DFT results

compound & space group & theory & remark & magnetic moment [μB per formula unit] \\
\hline
tetragonal CoRh & I4$_{1}$/amd, tetragonal & DFT (LDA) & another spin order may be lower & 1.67 \\